Computed values

1. Ge2BiO3 (C2/m): rev-vdW-DF2 conventional cell volume (24 atoms) 414.7 Å³
2. tetragonal DyCoIn5 (P4/mmm, tetragonal): r²SCAN conventional cell volume 153.2 Å³, number of formula units Z 1
3. Al4As3Sb (R3m): MACE-MPA-0 (machine-learned potential) conventional cell volume (hexagonal axes, 24 atoms) 593.6 Å³
4. orthorhombic Mn2Au2Te (Cmcm, orthorhombic): r²SCAN+rVV10 conventional cell volume 431.0 Å³, number of formula units Z 4, volume per atom 21.55 Å³
5. CoNiZnGe (I-4m2): HSE12s conventional cell volume (Z = 2) 93.03 Å³
6. trigonal CaBi2O6 (P-31m, trigonal): PET-OMat-S (machine-learned potential) conventional cell volume (Z = 1) 139.5 Å³
7. tetragonal Li2RaGeSe4 (I-42m, tetragonal): r²SCAN conventional cell volume 430.8 Å³, number of atoms in the cell 16, volume per atom 26.93 Å³
8. trigonal Co3Si5 (P-3m1, trigonal): r²SCAN conventional cell volume (Z = 3) 286.1 Å³
9. hexagonal LiLuTl (P6_3/mmc, hexagonal): r²SCAN conventional cell volume 268.0 Å³, number of formula units Z 4, volume per atom 22.33 Å³
10. tetragonal InGaAlAs3 (I4mm, tetragonal): r²SCAN-L conventional cell volume 261.3 Å³, number of formula units Z 2
11. Li3Ag2O4 (C2/m): BEEF-vdW conventional cell volume (Z = 2) 210.7 Å³
12. tetragonal BaRuPtAs2 (I4/mmm, tetragonal): r²SCAN conventional cell volume (20 atoms) 435.2 Å³